| compound | symmetry | case | method | remark | result |
|---|---|---|---|---|---|
| rhombohedral CdHfN<sub>2</sub> (cadmium hafnium nitride) | No. 166 | - | GAM | - | calculated band-gap energy 1.2 eV |
| monoclinic RbKGeTeSe<sub>2</sub> | No. 12 | - | r2SCAN+rVV10 | - | V<sub>zz</sub> at the Rb nucleus 2.81 ×10²¹ V/m²; Rb-site field-gradient asymmetry parameter 0.88; abs(C<sub>Q</sub>) for Rb 9.08 MHz; max. NQR freq. (Rb) 5.09 MHz; V<sub>zz</sub> at the K nucleus -1.55 ×10²¹ V/m²; K-site field-gradient asymmetry parameter 0.71 |
| tetragonal Be<sub>4</sub>Te<sub>3</sub>Se | No. 115 | Be<sub>i</sub> | DD-RSH-CAM | further charges may be stable | charge-state transition level (+2/+1) referenced to the VBM 1.49 eV; charge-state transition level (+2/+1) under the CBM 1.42 eV; charge-state transition level (+1/0) referenced to the VBM 1.98 eV; charge-state transition level (+1/0) under the CBM 0.93 eV |
| LaRuMnSi2 | I-4m2 | - | PBEsol+DMFT | - | calculated band-gap energy 0.0 eV |
| tetragonal Hf<sub>4</sub>GaSb (hafnium gallium antimonide) | No. 124 | - | r2SCAN | - | Hf 5d electron count per atom (filled states) 3.1; mean energy of the filled hafnium 5d states measured from the Fermi level -1.60 eV; Ga 4s electron count per atom (filled states) 1.0; mean energy of the filled gallium 4s states measured from the Fermi level -6.84 eV; Ga 4p electron count per atom (filled states) 2.5; mean energy of the filled gallium 4p states measured from the Fermi level -2.61 eV |
| NiP3 | Im-3 | - | r2SCAN | - | modulus of elasticity in shear 85 GPa; Young's modulus of elasticity 209 GPa |
| Sn(100) coating on anti-CdI2-type Ta<sub>2</sub>C(01−11) | - | - | r2SCAN+rVV10 | - | work of separation 2.33 J/m2; min(W<sub>sep</sub>, 2γ_metal) 1.19 J/m2; Young contact angle θ<sub>Y</sub> 0 deg; film–substrate separation 2.46 angstrom |
| Mg4Ir2GeSi | P-6m2 | - | r2SCAN | - | a-axis resistivity at 300 K 7.1 μΩ cm; ρ<sub>c</sub>(300 K) 240 μΩ cm |
| ordered Rb1.5Na0.5CoCl4 | P-3m1 | - | r2SCAN+U+rVV10 | - | V<sub>zz</sub> at the Na nucleus -0.31 ×10²¹ V/m²; Na-site field-gradient asymmetry parameter 0.00; abs(C<sub>Q</sub>) for Na 0.767 MHz; max. NQR freq. (Na) 0.384 MHz; V<sub>zz</sub> at the Co nucleus 0.85 ×10²¹ V/m²; Co-site field-gradient asymmetry parameter 0.01 |
| half-Heusler HfIrBi | F-43m | holes | HSE06 + SOC | - | Seebeck coefficient S at T = 300 K and doping concentration 1e+18 cm⁻³ -13 uV/K; Seebeck coefficient S at T = 300 K and doping concentration 1e+19 cm⁻³ 175 uV/K; Seebeck coefficient S at T = 300 K and doping concentration 1e+20 cm⁻³ 103 uV/K; Seebeck coefficient S at T = 300 K and doping concentration 1e+21 cm⁻³ 36 uV/K |
| Fd-3m Si(111) on Cm ScAl3N4(010) [wurtzite (11-20)] | - | - | r2SCAN+rVV10 | - | smallest cross-interface atomic separation 1.78 angstrom; interfacial dipole energy 1.98 eV |
| tetragonal CsAs<sub>4</sub>F<sub>13</sub> | No. 82 | - | r2SCAN | - | max. polar LO freq. 688 1/cm |
| tetragonal intermetallic Pd<sub>8</sub>In | No. 139 | - | r2SCAN | - | V/N 15 Å³/atom |
| Ta2Se9 | P-1 | - | r2SCAN+rVV10 | - | mean Bader effective charge Q<sub>B</sub> of Ta 1.61 e; mean Bader effective charge Q<sub>B</sub> of Se -0.36 e |
| LuAgMg2S4 | Cmmm | - | r2SCAN+rVV10 | - | bulk modulus B 81 GPa |
| tetragonal Rb<sub>2</sub>SrCdAs<sub>2</sub> (rubidium strontium cadmium arsenide) | No. 115 | Cd<sub>Sr</sub><sup>0</sup>, 24-atom supercell | r2SCAN | - | mean outward NN displacement Δr around the defect -0.186 angstrom; max. displacement of host atoms 0.188 angstrom |